Simulation summary

1. Sr3GeN3 (R-3): r2SCAN + SOC (remark: The undoped crystal's own electrons and holes change the coefficient by 10 μV/K or more up to 10¹⁹ per cm³ at 600 K and up to 10²⁰ at 900 K, and the second set's often at heavier doping and lower temperature too. Those values, of which some even have their sign reversed, hang on the gap, and on giving electrons and holes the same relaxation time. r2SCAN usually makes a gap too narrow. HSE06 gives these bands a gap of 0.79 eV) undoped conductivity over relaxation time (a, 300 K) 0.00059 ×10¹⁸ per Ω m s, undoped conductivity over relaxation time (a, 600 K) 0.10 ×10¹⁸ per Ω m s, undoped conductivity over relaxation time (a, 900 K) 0.68 ×10¹⁸ per Ω m s, undoped conductivity over relaxation time (c, 300 K) 0.00091 ×10¹⁸ per Ω m s, undoped conductivity over relaxation time (c, 600 K) 0.14 ×10¹⁸ per Ω m s, undoped conductivity over relaxation time (c, 900 K) 0.95 ×10¹⁸ per Ω m s
2. Na2PmYF8 (I-4m2): DFT (r2SCAN) mean electron effective mass 0.68 electron masses